Simulation summary

formula; space group; method; remark; result
Zr7TiMo4O16(PO4)8; P1; HSE06; -; unit cell volume (68 atoms) 1057 Å³
vanadium manganese boride (VMnB2); #38; r²SCAN; -; cell volume (Z = 2) 70.32 Å³
Co2NiNb2O8; C2/c; PBE+U; -; "unit-cell volume 593.3 Å³; number of formula units Z 4"
Fe2Ni2STe3Tl2; #5; PET-OMat-S (machine-learned potential); not the ground state; "unit-cell volume 461.4 Å³; number of formula units Z 2"
Pb2ZrRuO6; Pmm2; SevenNet-0 (machine-learned potential); -; unit-cell volume (Z = 1) 142.4 Å³
Ca2Nb4Ir3Pt; Amm2; r²SCAN; -; "cell volume V 415.6 Å³; number of formula units Z 2"
Ba-Fe-Al compound BaFe2Al9; #191; PET-MAD-S 1.6 (machine-learned potential); -; "volume of the unit cell (12 atoms) 215.8 Å³; volume per atom 17.98 Å³"
B2O3; #169; r²SCAN; -; "conventional cell volume 215.7 Å³; number of formula units Z 6; volume per atom 7.190 Å³"
Sc2RuBe2; P4/mbm; LDA; -; unit cell volume (10 atoms) 140.1 Å³
AsCd2P3Si2; #5; HSE06; -; unit cell volume (16 atoms) 350.2 Å³
ordered Ga2Se2.5S0.5; #8; HSE06; -; unit cell volume (20 atoms) 553.2 Å³
niobium sulfide (Nb5S2); #139; vdW-DF-C09; -; "conventional cell volume 233.4 Å³; number of atoms in the cell 14"